DFT results

At the DFT-PBE level, SrMg₂Sb₂ (strontium magnesium antimonide) (P-3m1) shows a cell volume of 153.7 Å³ and a number of formula units Z of 1.